- rock-salt manganese(II) oxide: LAK (remark: not the ground state) net moment per formula unit 5.0 μB
- BaI2 in Cmce: PBE net moment 0.00 μB/formula unit